Calculated properties

LiFe2IO6 in R3 was studied in PBEsol+SOC, where its total magnetic moment per formula unit equals 0.00 μB.

Co₂Pd₂Ni₅ in C2/m, monoclinic was studied in BLYP, where its total magnetic moment per formula unit equals 7.39 μB.

Ce₂SeH₄ in R3̄m, rhombohedral was studied in PBEsol+SOC (remark: another spin order may be lower), where its total magnetic moment per formula unit equals 1.90 μB.

NiCuZn in P4mm, tetragonal was studied in r2SCAN, where its total magnetic moment per formula unit equals 0.00 μB.

Within r²SCAN+U, MnUTiO₆ in P312, trigonal is found to have a total magnetic moment per formula unit of 5.00 μB.

Within r²SCAN+U, Zn2V3O8 in C2/m is found to have a total magnetic moment per formula unit of 0.00 μB.

VCu₂Au in P6₃/mmc, hexagonal was studied in r2SCAN, where its total magnetic moment per formula unit equals 0.00 μB.

LaAgCdAs₂ in P3m1, trigonal was studied in r²SCAN+rVV10, where its total magnetic moment per formula unit equals 0.00 μB.

Within r2SCAN, CuInSnO₄ in Imma, orthorhombic is found to have a total magnetic moment per formula unit of 0.26 μB.

Mg₂ZrO₃ in I4̄m2, tetragonal was studied in r2SCAN (remark: the magnetic order is undecided), where its total magnetic moment per formula unit equals 0.37 μB.

KSiN₂H in Cmce, orthorhombic was studied in r²SCAN+rVV10, where its total magnetic moment per formula unit equals 0.00 μB.

LaTa₃O₉ in Pmmm, orthorhombic was studied in r2SCAN, where its total magnetic moment per formula unit equals 0.00 μB.

Within r2SCAN, LiCu₄As₂ in R3̄m, rhombohedral is found to have a total magnetic moment per formula unit of 0.00 μB.

ScO2 in C2/m was studied in r²SCAN+rVV10, where its total magnetic moment per formula unit equals 0.00 μB.

LiCdAlP₂ in I2₁2₁2₁, orthorhombic was studied in r2SCAN, where its total magnetic moment per formula unit equals 0.00 μB.

InCdTiCl₆ in P312, trigonal was studied in optB86b-vdW (remark: another spin order may be lower), where its total magnetic moment per formula unit equals 1.00 μB.

K₄₇Mg₈Cd₂I₆₃ in Pmm2, orthorhombic was studied in r²SCAN+rVV10, where its total magnetic moment per formula unit equals 0.00 μB.

Within r2SCAN, Li₃Cu₃Ga₂ in R3m, rhombohedral is found to have a total magnetic moment per formula unit of 0.00 μB.

BaCuB₂O₅ in C2, monoclinic was studied in RPBE (remark: in its own antiferromagnetic order), where its total magnetic moment per formula unit equals 0.00 μB.

AgBiCr2O6 in Imm2 was studied in r2SCAN, where its total magnetic moment per formula unit equals 4.0 μB.

Within r2SCAN, Ti₃B₄O in R3̄m, rhombohedral is found to have a total magnetic moment per formula unit of 0.00 μB.

Within HSE06, CrAsSe in P213 is found to have a total magnetic moment per formula unit of 3.0 μB.

CaPtRh2O6 in Cmmm was studied in r2SCAN, where its total magnetic moment per formula unit equals 1.62 μB.

Ca3UNp2N6 in C2/m was studied in r2SCAN, where its total magnetic moment per formula unit equals 8.00 μB.

Within r2SCAN, pseudowollastonite-type BaGeO₃ is found to have a total magnetic moment per formula unit of 0.00 μB.

Gd₂In in P6₃/mmc, hexagonal was studied in HSE06, where its total magnetic moment per formula unit equals 15.23 μB.

Within r²SCAN+rVV10, Zr4Si3Sb5 in P-4m2 is found to have a total magnetic moment per formula unit of 0.00 μB.

Within r2SCAN, Pd₃AgSn₄ in P6₃/mmc, hexagonal is found to have a total magnetic moment per formula unit of 0.00 μB.

CuPt2S4 in I41/amd was studied in HSE06, where its total magnetic moment per formula unit equals 0.6 μB.

Ba2ScNpS6 in P21/c was studied in r²SCAN+rVV10, where its total magnetic moment per formula unit equals 0.00 μB.

CoPdNi₆ in P4/mmm, tetragonal was studied in LDA, where its total magnetic moment per formula unit equals 5.77 μB.

Within r²SCAN+D4, Au3AsSe in R3m is found to have a total magnetic moment per formula unit of 0.00 μB.